First-principles data

Q: What does GGA-PBEsol give for CaTi₂O₅ (No. 5)?
A: The mean atomic volume is 11.7 Å³ per atom.